Computed values

When Mo1 Nb1 O6 Ra2 (Fm-3m) is calculated with r²SCAN+U, the largest local spin moment inside an integration sphere is 1.71 μB.
When NiAs-type chromium antimonide is calculated with DFT (r2SCAN), the largest local spin moment inside an integration sphere is 3.24 μB, the average spin splitting in the highest 1 eV of occupied states is 0.337 eV, the average spin splitting in the lowest 1 eV of unoccupied states is 0.25 eV, the maximum current spin polarization is 0.0 % and the altermagnetic stabilisation energy, min E_other − min E_AM is 80 meV per magnetic atom. Experiment gives it an ordered moment of 2.8 μB (NiAs type, for Cr, neutron diffraction).
When Fe1 K3 Se3 (P2_1/c) is calculated with r²SCAN+rVV10, the largest local spin moment inside an integration sphere is 3.53 μB and the altermagnetic stabilisation energy, min E_other − min E_AM is -212 meV per magnetic atom.
We ran DFT (r2SCAN) on B2 Fe2 La1 (I4/mmm) and found that its largest local spin moment inside an integration sphere is 1.45 μB.
When Hf1 Mo1 O6 Sn1 (P4_2nm) is calculated with DFT (r2SCAN), the largest local spin moment inside an integration sphere is 1.07 μB and the altermagnetic stabilisation energy, min E_other − min E_AM is -12 meV per magnetic atom.
We ran r²SCAN+U on Fe1 O6 Te1 Zn2 (P1) and found that its largest local spin moment inside an integration sphere is 3.42 μB.
We ran r²SCAN+U+rVV10 on Cu(OH)F (P21/c) and found that its largest local spin moment inside an integration sphere is 0.76 μB and its altermagnetic stabilisation energy, min E_other − min E_AM is -1.5 meV per magnetic atom.
We ran r²SCAN+rVV10 on Ba2 La1 Mn1 Te5 (Cmc2_1) and found that its largest local spin moment inside an integration sphere is 4.16 μB and its altermagnetic stabilisation energy, min E_other − min E_AM is -39 meV per magnetic atom.
We ran DFT (r2SCAN) on Ag2 O7 V2 (C2/m) and found that its largest local spin moment inside an integration sphere is 0.31 μB.
We ran r²SCAN+rVV10 on I6 Np1 Pd1 (C2/m) and found that its largest local spin moment inside an integration sphere is 3.19 μB.
When Pb2ReF8 (P-1) is calculated with r²SCAN+rVV10, the largest local spin moment inside an integration sphere is 1.46 μB.
We ran DFT (r2SCAN) on Mn1 Pt4 Sb3 Sr2 (P-4m2) and found that its largest local spin moment inside an integration sphere is 4.15 μB.
When Fr2 S8 U3 (C2/m) is calculated with r²SCAN+rVV10, the largest local spin moment inside an integration sphere is 1.55 μB.
When Ba1 O7 Pu2 Rb2 (I4/mmm) is calculated with r²SCAN+U, the largest local spin moment inside an integration sphere is 2.66 μB and the altermagnetic stabilisation energy, min E_other − min E_AM is -6.0 meV per magnetic atom.
We ran DFT (r2SCAN) on Hg2 U1 (P6/mmm) and found that its largest local spin moment inside an integration sphere is 2.72 μB.
We ran DFT (r2SCAN) on Co1 Pd3 Y4 (P4/mmm) and found that its largest local spin moment inside an integration sphere is 1.56 μB.
We ran r²SCAN+U+rVV10 on Br1 F3 Fe1 (P2_1) and found that its largest local spin moment inside an integration sphere is 3.83 μB and its altermagnetic stabilisation energy, min E_other − min E_AM is -3.7 meV per magnetic atom.
When Cl2 Cu2 O4 Sr3 (I4/mmm) is calculated with r²SCAN+U, the largest local spin moment inside an integration sphere is 0.56 μB.
When MnZnAl2 (I-4m2) is calculated with DFT (r2SCAN), the largest local spin moment inside an integration sphere is 3.05 μB.
When Cl5 Co1 Pb1 Rb1 (C2/c) is calculated with r²SCAN+U+rVV10, the largest local spin moment inside an integration sphere is 2.60 μB.
When Mn2 Si3 Ti3 (Cmcm) is calculated with DFT (r2SCAN), the largest local spin moment inside an integration sphere is 2.52 μB and the altermagnetic stabilisation energy, min E_other − min E_AM is -56 meV per magnetic atom.
We ran r²SCAN+U on Cl2 Np1 O2 (Pnma) and found that its largest local spin moment inside an integration sphere is 0.79 μB and its altermagnetic stabilisation energy, min E_other − min E_AM is -0.9 meV per magnetic atom.
When F6 Ni1 Zr1 (R-3) is calculated with r²SCAN+U, the largest local spin moment inside an integration sphere is 1.77 μB.
We ran DFT (r2SCAN) on La4 S1 Zn2 (C2/m) and found that its largest local spin moment inside an integration sphere is 0.16 μB.